When SnSi3O8 (P3221) is calculated with HSE06 hybrid DFT, the unit-cell volume is 514.1 Å³, the number of formula units Z is 3 and the volume per atom is 14.28 Å³.
We ran r2SCAN+D3(BJ) on InGaSeTe (No. 160) and found that its volume of the conventional unit cell (hexagonal axes, 12 atoms) is 358.0 Å³.
We ran r2SCAN meta-GGA on Mn₄AuC₂As (No. 187) and found that its cell volume V (8 atoms) is 94.57 Å³.
We ran MACE-MPA-0 (machine-learned potential) on HfSi₄C₃Ge₂ (No. 156) and found that its unit cell volume (Z = 1) is 141.1 Å³.
We ran r2SCAN meta-GGA on La₂Ni₃CuAs₄ (No. 115) and found that its volume of the conventional unit cell is 173.0 Å³, its number of formula units Z is 1 and its volume per atom is 17.30 Å³.
We ran PET-OMAD-S+D3(BJ) (machine-learned potential) on BiSb₃STe₅ (No. 8) and found that its unit cell volume is 573.4 Å³, its number of atoms in the cell is 20 and its volume per atom is 28.67 Å³.
We ran r2SCAN+U on AlTi2VO6 (P1) and found that its unit-cell volume is 100.1 Å³ and its number of atoms in the cell is 10.
When CaTa2B6 (P6/mmm) is calculated with DFT (PBE), the unit cell volume (9 atoms) is 90.00 Å³ and the volume per atom is 10.00 Å³.